Simulation summary

Crystal & Space group & System & Theory & Remark & Result \\
\hline
Y6Ru4ZnCd & P4/mmm & - & BEEF-vdW & - & computed band gap 0.00 eV \\
trigonal La$_{4}$S$_{2}$Br$_{3}$ & P-3m1 & - & r2SCAN+rVV10 & - & states at the Fermi level per eV per atom of its element (La 5d) 0.84; states at the Fermi level per eV per atom of its element (La 4f) 0.21; states at the Fermi level per eV per atom of its element (S 3p) 0.032; states at the Fermi level per eV per atom of its element (Br 4p) 0.036 \\
hexagonal vanadium copper antimonide (V$_{2}$Cu$_{3}$Sb$_{4}$) & P6$_{3}$/mmc & - & r²SCAN & - & formation energy -0.09 eV per atom \\
monoclinic Mg$_{2}$ZnC$_{3}$N$_{6}$ & C2/m & under 16 GPa & N12 & - & lowest optical phonon at the zone centre (negative if imaginary) 154.6 cm⁻¹ \\
Y3Mg3CuZnAl & P-6 & - & r²SCAN & - & permittivity at 633 nm (ε1) -12; permittivity at 633 nm (ε2) 21 \\
triclinic Rb$_{4}$H$_{4}$Te$_{2}$O$_{10}$·10H$_{2}$O & P-1 & - & r2SCAN shifted to the HSE06 gap & - & onset of direct absorption at 1 per μm 5.57 eV; computed onset above band gap 0.37 eV; onset of direct absorption at 10 per μm 6.08 eV; direct absorption at 589 nm 0.00 per μm; efficiency of an ideal solar cell 0.5 μm thick by direct absorption 0.0 % \\
tetragonal cesium americium chloride (Cs$_{2}$AmCl$_{4}$) & I4/mmm & - & r2SCAN+rVV10 shifted to the HSE06 gap & - & refractive index at long wavelengths 1.73; electronic permittivity 2.98; refractive index at 589 nm 1.90; birefringence at long wavelengths 0.061; birefringence at 589 nm 0.233; onset of direct absorption at 1 per μm 2.05 eV \\
tetragonal lithium thallium aluminum selenide (Li$_{2}$TlAlSe$_{4}$) & I-4 & (001) in-plane biaxial strain of -1% & r²SCAN & - & lowest optical phonon at the zone centre (negative if imaginary) 59.22 cm⁻¹; mean electronic relative permittivity 5.908; long-wavelength refractive index (mean over directions) 2.431 \\
SrCaMgSi2O7 & P21 & - & r²SCAN & signs depend on the cell's orientation & piezoelectric stress coefficient (e34) -0.09 C/m²; piezoelectric stress coefficient (e36) 0.19 C/m² \\
beta-Ge$_{3}$N$_{4}$ & P6$_{3}$/m & interstitial N (N$_{\mathrm{i}}$) & r2SCAN with HSE06 band edges & further charges may be stable & zero phonon line (electron capture at charge +1) 1.93 eV; relaxation energy (electron capture at charge +1) 1.19 eV; mean phonon energy (electron capture at charge +1) 95 meV \\
orthorhombic ScAuZn intermetallic & Immm & - & r²SCAN & - & states at Fermi level with spin-orbit coupling 0.42 per eV per atom \\
orthorhombic Np(PO$_{4}$)F & Pnma & - & r2SCAN+U & - & computed least direct gap 2.20 eV; computed band gap with spin-orbit coupling 2.07 eV \\